crystal	symmetry	theory	remark	result
TlPaBr₆	R3̄, no. 148	r2SCAN+rVV10	-	energy above the convex hull 0.0 meV atom⁻¹; cohesion energy 3.70 eV/atom; mass per unit volume 5.21 g/cm3; ΔE_f with SOC -1.426 eV/atom
PbSe2	Pa-3	r2SCAN+rVV10	-	energy above the convex hull 67 meV atom⁻¹; cohesion energy 3.21 eV/atom; mass per unit volume 6.56 g/cm3; ΔE_f with SOC -0.314 eV/atom
Tl₅IBr₄	I4/mmm, no. 139	r2SCAN+rVV10	-	energy above the convex hull 39 meV atom⁻¹; cohesion energy 2.78 eV/atom; mass per unit volume 6.55 g/cm3; ΔE_f with SOC -0.785 eV/atom
BaSrNiF₆	P3̄1c, no. 163	r2SCAN+U	-	energy above the convex hull 110 meV atom⁻¹; mass per unit volume 4.14 g/cm3
Pb2ScInBr8	P2/m	r2SCAN+rVV10	-	energy above the convex hull 73 meV atom⁻¹; cohesion energy 3.31 eV/atom; mass per unit volume 4.89 g/cm3; ΔE_f with SOC -1.185 eV/atom
Na₃ScNp₂S₆	C2/m, no. 12	DFT (r2SCAN)	-	energy above the convex hull 13 meV atom⁻¹; cohesion energy 4.75 eV/atom; mass per unit volume 4.74 g/cm3; ΔE_f with SOC -1.887 eV/atom
TbBiNi2O6	R3	r2SCAN+U	4f levels left out	energy above the convex hull 34 meV atom⁻¹; mass per unit volume 8.05 g/cm3; μ_net without 4f moments 0.00 μB per formula unit; ΔE_f with SOC -1.810 eV/atom
Ce₂MnO₂Te₂	C2/m, no. 12	DFT (r2SCAN)	-	energy above the convex hull 44 meV atom⁻¹; cohesion energy 5.48 eV/atom; mass per unit volume 6.62 g/cm3; ΔE_f with SOC -2.418 eV/atom
Li2BaSb2	I4/mmm	r2SCAN+rVV10	-	energy above the convex hull 0.0 meV atom⁻¹; cohesion energy 3.16 eV/atom; mass per unit volume 4.89 g/cm3; ΔE_f with SOC -0.954 eV/atom
K₂RhO₂F	P3̄m1, no. 164	DFT (r2SCAN)	-	energy above the convex hull 51 meV atom⁻¹; cohesion energy 4.06 eV/atom; mass per unit volume 4.63 g/cm3
Ca2CrVO6	P21/c	r2SCAN+U	-	energy above the convex hull 41 meV atom⁻¹; mass per unit volume 4.36 g/cm3
RbLiCuBr4	P-1	r2SCAN+rVV10	-	energy above the convex hull 50 meV atom⁻¹; cohesion energy 3.00 eV/atom; mass per unit volume 3.90 g/cm3